Simulation summary

[r2SCAN's bands fitted to HSE06's (with spin-orbit coupling)] pyrite-type PtP2, temperature: 600, bands: hse06, carriers: electrons, doping: 21: Eg used (HSE06+SOC) = 1.69 eV
[r2SCAN's bands fitted to HSE06's (with spin-orbit coupling)] CuAsTeSe (P21/c, no. 14), temperature: 600, bands: hse06, carriers: holes, doping: 19: Eg used (HSE06+SOC) = 0.61 eV
[r2SCAN's bands fitted to HSE06's (with spin-orbit coupling)] K2BeSnTe4 (I-42m): Eg used (HSE06+SOC) = 1.30 eV
[r2SCAN's bands fitted to HSE06's (with spin-orbit coupling)] GeSi7 (P-43m, no. 215): Eg used (HSE06+SOC) = 0.93 eV